crystal, space group, method, result
Hf2PdAu, Fm-3m, PET-OMat-S (machine-learned potential), minimum optical phonon frequency ω_min at the Γ point (imaginary modes negative) 33.87 cm⁻¹
La6Co2Ga, Immm, r2SCAN, density 6.68 g/cc; formation energy ΔE_cp relative to the most competing phases 38 meV/atom; crystal binding energy relative to isolated atoms 4.15 eV per atom; D(E_F) 0.58 per eV per atom